Calculated properties

Compound & Space group & Theory & Remark & Result \\
\hline
Er1 Ni4 Sb4 Y3 & P$\bar{4}$3m, No. 215 & DFT (PBEsol) & - & unit cell volume 246.5 Å³; number of formula units Z 1; volume per atom 20.54 Å³ \\
Sr5Sn2P6 & Pbam & DFT (r2SCAN) & - & unit cell volume (26 atoms) 705.9 Å³ \\
Al1 As2 B3 P2 & P3m1, No. 156 & SevenNet-l3i5 (machine-learned potential) & doubtful: it relaxed to a cell whose proportions differ from the given one's by over 8% & unit cell volume (8 atoms) 114.0 Å³ \\
alpha-quartz SiO2 & P3221 & PBE+D3(BJ) & - & unit cell volume 109.3 Å³; number of atoms in the cell 9 \\
S1 Te2 Zn3 & P1, No. 1 & DFT (PBEsol) & - & unit cell volume 268.9 Å³; number of formula units Z 2 \\
Lu3 O1 Zr1 & Pm$\bar{3}$m, No. 221 & rSCAN & - & unit cell volume (Z = 1) 105.1 Å³ \\
In5 Sn6 & C2/m, No. 12 & DFT (r2SCAN) & - & unit cell volume (22 atoms) 613.7 Å³; volume per atom 27.89 Å³ \\
C1 Mo3 N3 Ti1 & Pm$\bar{3}$m, No. 221 & LAK & - & unit cell volume 82.50 Å³; number of atoms in the cell 8 \\
Cd2 Mg1 Se2 Te1 & P3m1, No. 156 & DFT (LDA) & - & unit cell volume (Z = 1) 171.2 Å³; volume per atom 28.54 Å³ \\
Cd2 Te3 Tl2 & Cmc2$_{1}$, No. 36 & DFT (r2SCAN) & - & unit cell volume (Z = 4) 986.2 Å³ \\
GaScO3 & R32 & DFT (PBEsol) & - & unit cell volume (hexagonal axes) 320.4 Å³; number of atoms in the cell 30 \\
Ba2 La1 Rh1 & P4/nmm, No. 129 & DFT (PBEsol) & - & unit cell volume (Z = 2) 317.9 Å³ \\